| Formula | System | Theory | Average phonon linewidth-to-frequency ratio at 300 K from the Boltzmann transport equation with PBEsol [%] | Interband tunnelling share of κ_lat at 300 K (Boltzmann equation, PBEsol functional) [%] |
|---|---|---|---|---|
| Heusler Ru2TiSn | temperature: 300 | Boltzmann equation in PBEsol | 0.35 | 0.84 |